Task: estimate the PBE+D3(BJ) result for InVP2Cl2 [P-6m2].
Answer: volume of the conventional unit cell 129.4 Å³ and number of atoms in the cell 6

Q: What does r2SCAN meta-GGA give for orthorhombic Zn$_3$Tm [Pnma, No. 62]?
A: The volume of the conventional unit cell is 278.1 Å³ and the number of atoms in the cell is 16.

Task: estimate the DFT (PBE) result for simple cubic As.
Answer: volume of the conventional unit cell 20.40 Å³ and number of atoms in the cell 1

Task: estimate the MS0 result for Pd2AgSb [P4/mmm].
Answer: volume of the conventional unit cell 66.99 Å³ and number of atoms in the cell 4